{"compound": "LaSe2", "space_group": "P21/c", "method": "PBEsol", "cell volume [Å³]": 300.5, "number of atoms in the cell": 12}
{"compound": "GaB2P2Sb", "space_group": "P3m1, trigonal", "method": "r²SCAN", "cell volume [Å³]": 99.98, "number of atoms in the cell": 6}